At the PBE level, CuAg$_3$O$_2$ (R-3m, no. 166) shows a volume of the conventional unit cell (hexagonal axes, Z = 3) of 309.8 Å³.

According to PBE, PtCdSn (F-43m, no. 216) has a cell volume of 268.9 Å³ and a number of atoms in the cell of 12.

According to LDA+U, colquiriite-type LiCaVF$_6$ has a volume of the unit cell (18 atoms) of 211.8 Å³ and a volume per atom of 11.76 Å³.

At the rVV10 level, orthorhombic SiP shows a unit-cell volume of 1011 Å³ and a number of atoms in the cell of 48.

At the PBEsol level, Sc$_4$Hf$_3$O$_{12}$ (P-1, no. 2) shows a volume of the unit cell (Z = 1) of 217.9 Å³.

At the r²SCAN+U level, MnO (Pm-3m, no. 221) shows a unit cell volume (2 atoms) of 20.10 Å³.

According to r²SCAN, Cu$_2$ZnSnS$_2$Se$_2$ (Fmm2, no. 42) has a unit cell volume (32 atoms) of 684.6 Å³.

According to LDA, CuAu-type InGaAs$_2$ has a volume of the unit cell of 99.42 Å³ and a number of formula units Z of 1.

At the PET-OMAD-S (machine-learned potential) level, In$_2$Ga$_2$Te$_3$S (Fmm2, no. 42) shows a conventional cell volume of 873.2 Å³ and a number of formula units Z of 4.

According to LDA, V$_3$Cr (Fm-3m, no. 225) has a cell volume (16 atoms) of 193.8 Å³ and a volume per atom of 12.11 Å³.

According to PET-OMAD-S (machine-learned potential), K$_2$Tl$_3$InBr$_6$ (C2, no. 5) has a cell volume (Z = 2) of 841.4 Å³.

According to PBE, MgCdSe$_2$ (P3m1, no. 156) has a cell volume V of 113.4 Å³ and a number of formula units Z of 1.

According to SevenNet-0 (machine-learned potential), Mg$_2$HfAsO$_6$ (R3, no. 146) has a conventional cell volume (hexagonal axes) of 352.3 Å³ and a number of formula units Z of 3.

At the PBEsol level, LiGa (Fd-3m) shows a unit-cell volume (Z = 8) of 232.8 Å³.

According to r²SCAN+rVV10, V2O5 (F-43m) has a conventional cell volume of 750.4 Å³ and a number of formula units Z of 8.

At the PBEsol level, Hf$_3$CN$_2$ (P2/m, no. 10) shows a volume of the unit cell (Z = 2) of 139.5 Å³.